First-principles data

## HgZn2SeTe2 [P3m1]
PBEsol results
lowest optical phonon at the zone centre (negative if imaginary): 23.62 cm⁻¹
mean lattice thermal conductivity at 300 K: 1.514 W/(m K)
lattice thermal conductivity across the c axis at 300 K: 1.742 W/(m K)
lattice thermal conductivity along the c axis at 300 K: 1.059 W/(m K)
mean lattice thermal conductivity at 300 K with a single isotope of each element: 1.532 W/(m K)

## TiIrSi2 [Pmc21]
PET-OMat-S (machine-learned potential) results
lowest optical phonon at the zone centre (negative if imaginary): 67.47 cm⁻¹

## Sc2NiZn [Amm2]
SevenNet-l3i5 (machine-learned potential) results
lowest optical phonon at the zone centre (negative if imaginary): 91.68 cm⁻¹

## Ba2In6Cd [P-3m1]
MACE-MPA-0 (machine-learned potential) results
lowest optical phonon at the zone centre (negative if imaginary): 34.65 cm⁻¹

## t-HfO2, under uniaxial strain of +1.5% in the [001] direction
PBEsol results
lowest optical phonon at the zone centre (negative if imaginary): 78.31 cm⁻¹

## ordered Cd0.4Zn0.6O [Cm], +2.4% axial strain along [100] at fixed cross-section
PET-MAD-S 1.6 (machine-learned potential) results
lowest optical phonon at the zone centre (negative if imaginary): 62.06 cm⁻¹

## CrIr [Pmma]
r2SCAN results
lowest optical phonon at the zone centre (negative if imaginary): -34.79 cm⁻¹

## HgMg3SeTe3 [P3m1]
PET-MAD-S 1.6 (machine-learned potential) results
lowest optical phonon at the zone centre (negative if imaginary): 18.12 cm⁻¹

## NaIrS2 [R-3m]
PET-MAD-S 1.6+D3(BJ) (machine-learned potential) results
lowest optical phonon at the zone centre (negative if imaginary): 141.6 cm⁻¹

## TaNi3 [Pm-3m]
SevenNet-l3i5 (machine-learned potential) results
lowest optical phonon at the zone centre (negative if imaginary): 127.1 cm⁻¹

## Cs2CaO2 [P-3m1]
PET-OMat-S+D3(BJ) (machine-learned potential) results
lowest optical phonon at the zone centre (negative if imaginary): 59.89 cm⁻¹

## MgGaPO [Pca21]
PBEsol results
lowest optical phonon at the zone centre (negative if imaginary): 85.25 cm⁻¹
mean electronic relative permittivity: 7.244
long-wavelength refractive index (mean over directions): 2.692